iron tetraboride in P6<sub>3</sub>/mmc / BEEF-vdW / total magnetic moment 0.68 μB/formula unit